Simulation summary

Crystal, Space group, Theory, Mean atomic volume [A^3/atom]
Zr(BH₄)₂F₂, Fmm2, r2SCAN+rVV10, 9.4
Pd2Te, Pnma, r²SCAN, 19.0